Formula; Symmetry; Method; Remark; Result
DyWB4; #55; PBEsol; other calculations of this phase find no net moment; net magnetic moment 4.94 μB per formula unit
YCo4B4; P42/nmc; PBEsol; -; magnetic moment 0.00 μB/formula unit
Li2MnTa2O7; #63; PBE+U; -; magnetic moment 0.00 μB/formula unit
antiperovskite Mg3AsN; -; r2SCAN; -; magnetic moment 0.00 μB/formula unit